DFT results

When Sn$_{2}$GaMg$_{6}$ in Immm, no. 71 is calculated with r²SCAN, the cell volume (18 atoms) is 441.5 Å³. We ran r2SCAN+U+rVV10 on FeMnCl$_{6}$ in C2/m, no. 12 and found that its cell volume is 357.4 Å³, its number of formula units Z is 2 and its volume per atom is 22.34 Å³. We ran DFT-LDA on Tl$_{3}$ClBr$_{2}$ in P-6m2, no. 187 and found that its cell volume is 194.1 Å³ and its number of atoms in the cell is 6. When Ge$_{2}$SbS$_{3}$ in P2$_{1}$/m, no. 11 is calculated with r2SCAN+rVV10, the cell volume (12 atoms) is 282.7 Å³. When LiTa3Ir3AlSn2 in Imm2 is calculated with r²SCAN, the cell volume is 352.4 Å³ and the number of formula units Z is 2. When Mg$_{3}$B$_{2}$N$_{4}$ in P-6, no. 174 is calculated with r²SCAN, the cell volume is 297.5 Å³ and the number of formula units Z is 3. When Ba$_{2}$CsF$_{5}$ in I4/mmm, no. 139 is calculated with rev-vdW-DF2, the cell volume (Z = 2) is 348.7 Å³. When PbSb2O6-type strontium metaantimonate in P-31m, no. 162 is calculated with HSE, the cell volume is 130.7 Å³ and the number of formula units Z is 1.